Calculated properties

DFT-PBE gives GeSi2N4 (Pm) a unit-cell volume (14 atoms) of 157.9 Å³.
r²SCAN+rVV10 predicts that Mg2As2Te2S3 (P-3m1) has a unit cell volume of 200.2 Å³ and a number of formula units Z of 1.
DFT (LDA) gives Nb2MoO8 (C2/m) a unit-cell volume (Z = 2) of 298.4 Å³ and a volume per atom of 13.57 Å³.
DFT-r2SCAN predicts that Co (Fm-3m) has a unit cell volume (4 atoms) of 43.60 Å³.
DFT (LDA) predicts that Cd2ZnS2Te (I-4m2) has a cell volume (Z = 2) of 293.4 Å³ and a volume per atom of 24.45 Å³.
DFT-PBEsol gives CaMnNiP2 (I-4m2) a cell volume of 142.0 Å³ and a number of atoms in the cell of 10.
MACE-MPA-0 (machine-learned potential) predicts that Mg2Y3Sc (P4/mmm) has a cell volume (Z = 1) of 168.5 Å³ and a volume per atom of 28.09 Å³.
DFT-r2SCAN gives Mg5Pd4As3 (P-43m) a conventional cell volume (12 atoms) of 225.5 Å³.
MACE-MPA-0 (machine-learned potential) gives LaCuPO (R-3m) a volume of the unit cell (hexagonal axes) of 419.6 Å³ and a number of formula units Z of 6.
PET-OMat-S (machine-learned potential) predicts that TaRuRhCo (Pmmm) has a cell volume V of 55.64 Å³ and a number of formula units Z of 1.
optB88-vdW predicts that PdP2 (Pa-3) has a volume of the conventional unit cell of 195.6 Å³, a number of atoms in the cell of 12 and a volume per atom of 16.30 Å³.
DFT-PBEsol predicts that IrCo4Al2 (R3m) has a volume of the unit cell (hexagonal axes, Z = 3) of 250.9 Å³.
DFT-r2SCAN predicts that Rb4TeSe (P4/mmm) has a conventional cell volume of 286.0 Å³ and a number of formula units Z of 1.
DFT-PBEsol predicts that ordered In0.25Sc0.75N (P-6m2) has a volume of the conventional unit cell (8 atoms) of 108.4 Å³ and a volume per atom of 13.56 Å³.
DFT-HSE06 gives Hf2RuIr (Fm-3m) a unit cell volume (16 atoms) of 273.2 Å³ and a volume per atom of 17.08 Å³.
DFT-PBEsol predicts that η-Mn3N2 (I4/mmm) has a unit-cell volume (10 atoms) of 91.71 Å³ and a volume per atom of 9.171 Å³.